BaSrPb6 (space group P3m1) | DFT-r2SCAN | net moment: 0.00 μB per atom
Mg₁₅Hf₁₆WN₃₂ (space group Pmm2, #25) | DFT-r2SCAN | net moment: 0.02 μB per atom
Co₂PdNi₄(112̄0) surface (space group R3̄m, #166), 6.3 Å film | r2SCAN+rVV10 | net moment: 1.06 μB per atom
UFe₂Si₂ (space group I4/mmm, #139) | DFT-r2SCAN | net moment: 0.43 μB per atom
CsMgVI6 (space group C2) | r2SCAN+U+rVV10 | net moment: 0.22 μB per atom
VPtGa (space group Cmcm, #63) | DFT-PBEsol | net moment: 0.00 μB per atom
NiIn8Se7 (space group R3m) | r2SCAN+rVV10 | net moment: 0.00 μB per atom
Ba₂LaMoO₆ (space group P2₁/c, #14) | r2SCAN+U | net moment: 0.10 μB per atom
La3PdZn3 (space group Imm2) | DFT-r2SCAN | net moment: 0.03 μB per atom
RbPbCrCl₆ (space group P312, #149) | r2SCAN+U+rVV10 | net moment: 0.00 μB per atom
InGaAl₃BiSb₄ (space group R3m, #160) | HSE06+D3 | net moment: 0.00 μB per atom
ScPtGa₂ (space group Cmcm, #63) | DFT-r2SCAN | net moment: 0.00 μB per atom
Ge₂Si₅As (space group P3̄m1, #164) | r2SCAN+D4 | net moment: 0.00 μB per atom
NiZrF₆ (space group Fm3̄m, #225) | PBEsol+U | net moment: 0.25 μB per atom
monoclinic BiMnO₃ (space group C2/c, #15), spins ferromagnetic | DFT-r2SCAN | net moment: 0.80 μB per atom [measured: BiMnO3 (monoclinic perovskite, C2/c): saturation moment per atom = 0.72 μB]
FePdNi₂B₂ (space group Fmm2, #42) | MS1 (remark: not the ground state) | net moment: 0.44 μB per atom